DFT results

Q: What does r²SCAN give for KMnTe2 [I-4m2] (remark: doubtful: it relaxed to a cell whose proportions differ from the given one's by over 8%; without LO-TO splitting)?
A: The ω_max(Γ) is 215 1/cm.

Task: estimate the r²SCAN result for SrLuAuSTe2 [Cmcm] (remark: without LO-TO splitting).
Answer: ω_max(Γ) 221 1/cm

Q: What does MACE-MPA-0 (machine-learned potential) give for tetragonal TiMn2Cd [P4/mmm, No. 123] (remark: without LO-TO splitting)?
A: The ω_max(Γ) is 233 1/cm.

Task: estimate the PET-OMAD-S (machine-learned potential) result for cubic AgZnSn [F-43m, No. 216] (remark: without LO-TO splitting).
Answer: ω_max(Γ) 156 1/cm